Simulation summary

Compound & Symmetry & Method & Remark & Result \\
\hline
Ir2Si3 & P-3m1 & r²SCAN & - & volume of the unit cell 72.45 Å³; number of atoms in the cell 5 \\
Na$_{2}$CdSe$_{2}$ & I$\bar{4}$2d & HSE & - & volume of the unit cell 526.8 Å³; number of atoms in the cell 20; volume per atom 26.34 Å³ \\
Zn$_{3}$ScMo$_{2}$O$_{8}$ & P$\bar{1}$ & r²SCAN+U & - & volume of the unit cell 162.7 Å³; number of formula units Z 1; volume per atom 11.62 Å³ \\
GaNbO5Sb & C2 & r²SCAN+rVV10 & - & volume of the unit cell 1974 Å³; number of atoms in the cell 160; volume per atom 12.34 Å³ \\
AlMn & P4/mmm & GGA-PBEsol & not the ground state & volume of the unit cell 24.84 Å³; number of formula units Z 1 \\
HfVNiSi$_{2}$ & I$\bar{4}$m2 & GGA-PBEsol & - & volume of the unit cell 142.6 Å³; number of atoms in the cell 10 \\
BaLaGa & Cmcm & GGA-PBE & - & volume of the unit cell 471.2 Å³; number of formula units Z 4 \\
Li$_{2}$Th(AsO$_{4}$)$_{2}$ & P2$_{1}$/c & r²SCAN & - & volume of the unit cell 677.0 Å³; number of atoms in the cell 52 \\
AgCuGa$_{2}$O$_{4}$ & P$\bar{6}$m2 & r²SCAN+rVV10 & - & volume of the unit cell 90.48 Å³; number of formula units Z 1 \\
CoNi2Ge6 & I4/mmm & GGA-PBE & - & volume of the unit cell 281.4 Å³; number of formula units Z 2 \\
NaMg$_{5}$ & P6/mmm & BLYP & - & volume of the unit cell 164.8 Å³; number of atoms in the cell 6; volume per atom 27.47 Å³ \\
nickel monogermanide (NiGe) & C2/m & GGA-PBEsol & - & volume of the unit cell (Z = 8) 210.2 Å³; volume per atom 13.13 Å³ \\